CaLa2Cu (P4/mmm) | r2SCAN | convex hull distance ΔE_hull: 53 meV per atom | energy of cohesion: 3.49 eV atom⁻¹ | density of states at the Fermi energy: 0.89 per eV per atom | bare linear specific-heat coefficient γb: 8.36 mJ/(mol K²) | calculated density: 4.78 g/cm³
monoclinic K2NpZr2S6 (C2/m) | r2SCAN+rVV10 | convex hull distance ΔE_hull: 30 meV per atom | energy of cohesion: 5.24 eV atom⁻¹ | density of states at the Fermi energy: 0.39 per eV per atom | bare linear specific-heat coefficient γb: 10.0 mJ/(mol K²) | calculated density: 4.07 g/cm³ | formation energy with SOC: -1.844 eV atom⁻¹